When BaF$_4$Mg (Cmc2$_1$, no. 36) is calculated with r2SCAN meta-GGA, the unit cell volume (Z = 4) is 347.5 Å³.
When Ga2AlB2Sb5 (R3m) is calculated with SCAN+rVV10, the unit cell volume (hexagonal axes, 30 atoms) is 730.0 Å³ and the volume per atom is 24.33 Å³.
When In$_4$MgSe$_8$Zn (R3m, no. 160) is calculated with MACE-MPA-0 (machine-learned potential), the unit cell volume (hexagonal axes) is 1106 Å³ and the number of formula units Z is 3.
We ran rigid-ion Morse (force field) on O$_8$TiZr$_3$ (Cmmm, no. 65) and found that its unit cell volume is 292.8 Å³ and its number of atoms in the cell is 24.
We ran r2SCAN meta-GGA on Al$_2$LaO$_6$Y (R32, no. 155) and found that its unit cell volume (hexagonal axes) is 316.2 Å³, its number of formula units Z is 3 and its volume per atom is 10.54 Å³.
We ran r²SCAN+rVV10 on H$_4$KPd (Cmmm, no. 65) and found that its unit cell volume (24 atoms) is 273.4 Å³.
When CuZn$_3$ (I4/mmm, no. 139) is calculated with r²SCAN+SOC, the unit cell volume is 104.7 Å³ and the number of atoms in the cell is 8.
When F$_4$H$_3$Na (P6$_3$22, no. 182) is calculated with r²SCAN+rVV10, the unit cell volume is 344.0 Å³ and the number of formula units Z is 4.
When Mo$_4$NiPt (P2/m, no. 10) is calculated with MACE-MPA-0 (machine-learned potential), the unit cell volume (Z = 2) is 178.2 Å³ and the volume per atom is 14.85 Å³.
We ran r2SCAN meta-GGA on Hf6Os8Be15 (Fm-3m) and found that its unit cell volume (116 atoms) is 1473 Å³.
When CoNbTaTi (F-43m, no. 216) is calculated with DFT (PBEsol), the unit cell volume (Z = 4) is 239.3 Å³.
When Al$_2$KRbS$_4$ (Pm, no. 6) is calculated with PET-OMAD-S (machine-learned potential), the unit cell volume is 238.2 Å³ and the number of formula units Z is 1.
We ran r2SCAN meta-GGA on Bi$_6$O$_{12}$Sn (R-3, no. 148) and found that its unit cell volume (hexagonal axes) is 860.7 Å³ and its number of atoms in the cell is 57.
We ran r2SCAN meta-GGA on BaI$_3$Rb (Pnma, no. 62) and found that its unit cell volume (Z = 4) is 1044 Å³ and its volume per atom is 52.19 Å³.
We ran HSE06 hybrid DFT on AsBeRb (C2/m, no. 12) and found that its unit cell volume (Z = 4) is 320.4 Å³.
We ran DFT-LDA on orthorhombic CdO$_3$Ti (Pnma, no. 62) and found that its unit cell volume (Z = 4) is 213.0 Å³ and its volume per atom is 10.65 Å³.